Calculated properties

We ran harmonic phonons (r2SCAN+U, with PBE+U's Born charges) on calcite-type FeBO3 (R-3c) and found that its r2SCAN+U vibrational entropy S_vib at 298 K is 64.0 J/(mol K), its minimum phonon frequency over cell-doubling q-points calculated with r2SCAN+U (negative values indicate imaginary modes) is 148 cm^-1, its upper limit over lower limit of the lowest-frequency gap in the r2SCAN+U phonon spectrum (set to 1 without a gap) is 1.21, its ω_max(Γ) (r2SCAN+U, no LO-TO splitting) is 1228 cm^-1, its lowest phonon frequency ω_min in r2SCAN+U (negative if imaginary, otherwise set to 0) is 0 cm^-1 and its lowest optical phonon frequency at Γ from r2SCAN+U (negative if imaginary) is 222 cm^-1.
We ran harmonic phonons (r2SCAN+U, with PBE+U's Born charges) on NiF3 (R-3) and found that its r2SCAN+U vibrational entropy S_vib at 298 K is 78.0 J/(mol K), its minimum phonon frequency over cell-doubling q-points calculated with r2SCAN+U (negative values indicate imaginary modes) is 100 cm^-1, its upper limit over lower limit of the lowest-frequency gap in the r2SCAN+U phonon spectrum (set to 1 without a gap) is 1.22, its ω_max(Γ) (r2SCAN+U, no LO-TO splitting) is 621 cm^-1, its lowest phonon frequency ω_min in r2SCAN+U (negative if imaginary, otherwise set to 0) is 0 cm^-1 and its lowest optical phonon frequency at Γ from r2SCAN+U (negative if imaginary) is 168 cm^-1.
When MnNa2TeO6 (R3) is calculated with harmonic phonons (r2SCAN+U, with PBE+U's Born charges), the r2SCAN+U vibrational entropy S_vib at 298 K is 175 J/(mol K), the minimum phonon frequency over cell-doubling q-points calculated with r2SCAN+U (negative values indicate imaginary modes) is 56 cm^-1, the upper limit over lower limit of the lowest-frequency gap in the r2SCAN+U phonon spectrum (set to 1 without a gap) is 1.02, the ω_max(Γ) (r2SCAN+U, no LO-TO splitting) is 689 cm^-1, the lowest phonon frequency ω_min in r2SCAN+U (negative if imaginary, otherwise set to 0) is 0 cm^-1 and the lowest optical phonon frequency at Γ from r2SCAN+U (negative if imaginary) is 191 cm^-1.